crystal & space group & case & method & remark & result \\
\hline
Mg4Ga2AsPN8 & Pm & - & r²SCAN+D4+SOC & doubtful & hole mass (harmonic mean over directions) 1.717 m_e \\
LiCd2InSe4 & I-42m & -1.5% biaxial strain in the (001) plane & vdW-DF & - & hole mass (harmonic mean over directions) 0.345 m_e \\
Zn$_5$S$_4$Se & Cm, monoclinic & - & GGA-PBEsol & - & hole mass (harmonic mean over directions) 0.351 m_e \\
PbCd$_4$Se$_5$ & Imm2, orthorhombic & - & mBJ & - & hole mass (harmonic mean over directions) 2.131 m_e \\
gallium tantalate & Cmmm, orthorhombic & - & DFT-LDA & - & hole mass (harmonic mean over directions) 1.779 m_e; shear modulus (Hill average) 100.7 GPa; Young's modulus (Hill average) 262.7 GPa; Poisson's ratio (Hill average) 0.304; longitudinal speed of sound in a polycrystal 6.616 km/s \\
cadmium metaborate & I4/m, tetragonal & [001] axis strained uniaxially by -2.4% & rev-vdW-DF2 & - & hole mass (harmonic mean over directions) 1.587 m_e \\
InAlSe$_2$ & I$\bar{4}$2d, tetragonal & - & mBJ+SOC & - & hole mass (harmonic mean over directions) 0.553 m_e \\
MgZn6Se5Te2 & R3m & - & GGA-PBEsol & doubtful: the gap is so narrow that the bands may be inverted & hole mass (harmonic mean over directions) 0.275 m_e \\
Li$_2$CaSe$_2$ & P$\bar{3}$m1, trigonal & - & PBEsol+D3(BJ) & - & hole mass (harmonic mean over directions) 0.476 m_e \\
Li$_2$Bi$_2$O$_2$SSe & P4mm, tetragonal & - & GGA-PBEsol & doubtful & hole mass (harmonic mean over directions) 0.808 m_e \\
C$_3$Br$_3$N$_3$ & C2/c, monoclinic & lattice parameters set to C$_3$Cl$_3$N$_3$ values & r²SCAN+D3(BJ) & doubtful & hole mass (harmonic mean over directions) 1.212 m_e \\
La6O6SeS2 & P-31m & - & r²SCAN-L & - & hole mass (harmonic mean over directions) 1.444 m_e \\